{"compound": "BBa₂Se₄", "space_group": "P2₁/m", "method": "r²SCAN+rVV10", "elastic constant (C46) [GPa]": -3.1}
{"compound": "Al₂GaP₃", "space_group": "Cc", "method": "r²SCAN", "elastic constant (C44) [GPa]": 47.4, "elastic constant (C55) [GPa]": 47.4, "elastic constant (C66) [GPa]": 57.8, "elastic constant (C15) [GPa]": 15.0, "elastic constant (C25) [GPa]": -14.9, "elastic constant (C35) [GPa]": -0.1}
{"compound": "cesium hydroselenate", "space_group": "P2₁/c", "method": "r²SCAN", "elastic constant (C44) [GPa]": 9.9, "elastic constant (C55) [GPa]": 7.9, "elastic constant (C66) [GPa]": 6.3, "elastic constant (C15) [GPa]": 1.6, "elastic constant (C25) [GPa]": -0.8, "elastic constant (C35) [GPa]": -2.2}
{"compound": "B₄FeO₇", "space_group": "P2₁/m", "method": "r²SCAN+U", "elastic constant (C46) [GPa]": 16.6}
{"compound": "Cr₂Si₆Ta", "space_group": "C222", "method": "r²SCAN", "elastic constant (C11) [GPa]": 375, "elastic constant (C12) [GPa]": 65.7, "elastic constant (C13) [GPa]": 87.3, "elastic constant (C22) [GPa]": 406, "elastic constant (C23) [GPa]": 91.6, "elastic constant (C33) [GPa]": 433}
{"compound": "Al₃CoO₆", "space_group": "R3", "method": "r²SCAN+U", "elastic constant (C15) [GPa]": -17.9}
{"compound": "CaGaF5", "space_group": "C2/c", "method": "r²SCAN", "elastic constant (C44) [GPa]": 40.8, "elastic constant (C55) [GPa]": 61.1, "elastic constant (C66) [GPa]": 20.2, "elastic constant (C15) [GPa]": 58.8, "elastic constant (C25) [GPa]": -20.1, "elastic constant (C35) [GPa]": -22.6}
{"compound": "Au₄HfMg", "space_group": "C2/m", "method": "r²SCAN", "elastic constant (C11) [GPa]": 238, "elastic constant (C12) [GPa]": 112, "elastic constant (C13) [GPa]": 97.2, "elastic constant (C22) [GPa]": 158, "elastic constant (C23) [GPa]": 118, "elastic constant (C33) [GPa]": 172}
{"compound": "Sr3Pd2P3", "space_group": "Cmcm", "method": "r²SCAN", "elastic constant (C11) [GPa]": 134, "elastic constant (C12) [GPa]": 40.4, "elastic constant (C13) [GPa]": 39.5, "elastic constant (C22) [GPa]": 114, "elastic constant (C23) [GPa]": 43.0, "elastic constant (C33) [GPa]": 118}
{"compound": "diindium trisulfide", "space_group": "C2/m", "method": "r²SCAN", "elastic constant (C44) [GPa]": 22.3, "elastic constant (C55) [GPa]": 29.9, "elastic constant (C66) [GPa]": 32.0, "elastic constant (C15) [GPa]": 1.1, "elastic constant (C25) [GPa]": -0.5, "elastic constant (C35) [GPa]": -3.1}
{"compound": "GaNb₆Sn", "space_group": "Amm2", "method": "r²SCAN", "elastic constant (C44) [GPa]": 76.3, "elastic constant (C55) [GPa]": 40.9, "elastic constant (C66) [GPa]": 85.4}
{"compound": "HgSSn", "space_group": "P2₁/m", "method": "r²SCAN+rVV10", "elastic constant (C44) [GPa]": 7.0, "elastic constant (C55) [GPa]": 10.3, "elastic constant (C66) [GPa]": 13.8, "elastic constant (C15) [GPa]": -3.9, "elastic constant (C25) [GPa]": 5.5, "elastic constant (C35) [GPa]": 2.5}
{"compound": "BaGe₂Pd₂", "space_group": "Cmcm", "method": "r²SCAN", "elastic constant (C44) [GPa]": 28.7, "elastic constant (C55) [GPa]": 5.6, "elastic constant (C66) [GPa]": 54.9}
{"compound": "BaAgZnF6", "space_group": "C2", "method": "r²SCAN", "elastic constant (C44) [GPa]": 26.0, "elastic constant (C55) [GPa]": 26.7, "elastic constant (C66) [GPa]": 3.6, "elastic constant (C15) [GPa]": 8.1, "elastic constant (C25) [GPa]": -10.9, "elastic constant (C35) [GPa]": 1.1}
{"compound": "MgMnO₇P₂", "space_group": "C2", "method": "r²SCAN+U", "elastic constant (C11) [GPa]": 231, "elastic constant (C12) [GPa]": 58.6, "elastic constant (C13) [GPa]": 87.3, "elastic constant (C22) [GPa]": 203, "elastic constant (C23) [GPa]": 108, "elastic constant (C33) [GPa]": 208}
{"compound": "C₃Ca₃S", "space_group": "P1", "method": "r²SCAN", "elastic constant (C44) [GPa]": 61.7, "elastic constant (C55) [GPa]": 38.7, "elastic constant (C66) [GPa]": 22.3, "elastic constant (C14) [GPa]": 3.4, "elastic constant (C15) [GPa]": -4.3, "elastic constant (C16) [GPa]": 20.4}